DFT results

| compound | symmetry | case | functional | remark | result |
|---|---|---|---|---|---|
| CsSnI4 | Cmcm | - | r2SCAN+rVV10 | - | color coordinate L* 49; CIE 1976 a* coordinate 1; colour coordinate b* -3; CIELAB chroma C* 4 |
| ZnV2O4 | I41/a | V(2p3/2) photoemission peak | r2SCAN+U | - | electron binding energy with the valence band edge E_v taken as zero 514.59 eV |
| a-Si-N-O (40 at.% N and 20 at.% O, balance Si) | - | silicon antisite on the nitrogen site (SiN), mean over sites | r²SCAN | the same calculation in HSE06 failed its lab check in oxides; a learned potential made the glass | double donor level (+/2+) above E_v -0.18 eV; donor level (0/+) above E_v 1.18 eV; acceptor level (-/0) above E_v 1.37 eV; transition level (-/+) above E_v 1.27 eV |
| AuCuF6 | R-3 | +1.5% shear strain between [0001] and [11-20] | PBEsol | - | frequency of the lowest Γ-point optical mode (negative values denote imaginary frequencies) 66.54 cm⁻¹ |
| ScHf3N | Pmn21 | - | r²SCAN | - | unscreened plasma energy of the conduction electrons 1.93 eV; lowest unscreened intraband plasma energy over electric-field directions 1.49 eV; energy of the lowest plasmon mode 15.92 eV; solar absorptance α_s (opaque) 47 %; T_vis of a 10 nm film 27 %; spectral width of the indefinite-permittivity range 0.00 eV |
| YTiSb | P4/nmm | - | HSE06 | - | frequency of the lowest Γ-point optical mode (negative values denote imaginary frequencies) 90.70 cm⁻¹ |
| PdInBi | Cmcm | - | HSE06 | - | computed SOC-corrected band gap 0.00 eV |
| TiCo4Zn | F-43m | - | r²SCAN | - | principal component of the electric field gradient at the titanium site 0.00 ×10²¹ V/m²; principal component of the electric field gradient at the cobalt site -5.05 ×10²¹ V/m²; cobalt electric field gradient (EFG) asymmetry parameter 0.00; unsigned quadrupole coupling constant (QCC) of Co 51.2 MHz; frequency of the uppermost Co NQR line 11.0 MHz; principal component of the electric field gradient at the zinc site 0.00 ×10²¹ V/m² |
| wurtz-stannite Ag2CdSnS4 | - | - | r2SCAN+rVV10 and r2SCAN | - | Fröhlich α (electrons) 0.354; electron polaron binding energy 11 meV; electron polaron effective mass 0.14 mₑ; hole–LO-phonon Fröhlich coupling α_h 0.819; hole polaron binding energy 26 meV; ⟨ħω_LO⟩ 31 meV |
| Ti6ReO14 | P-421m | - | r²SCAN | - | D_calc 5.24 g cm⁻³; cohesive energy 6.64 eV per atom |
| V2(PO4)(P2O7) | P-1 | - | r2SCAN+U shifted to the HSE06 gap | - | computed absorption edge offset above E_g 0.01 eV; threshold energy for direct absorption of 10 per micrometer 1.42 eV; theoretical maximum power conversion efficiency of a 0.5 μm thick solar cell from direct absorption 28.7 % |
| Cu2GeS3 | Imm2 | - | r²SCAN | - | vib. free energy (50 K) 38 meV atom⁻¹; vib. free energy (100 K) 34 meV atom⁻¹; vib. free energy (200 K) 17 meV atom⁻¹; vib. free energy (600 K) -134 meV atom⁻¹; vib. free energy (1000 K) -357 meV atom⁻¹ |